Calculated properties

DFT (r2SCAN) predicts that tetragonal ZrTiPdAu [P4mm, No. 99] has a DOS(E$_{F}$) (with SOC) of 0.53 per eV per atom.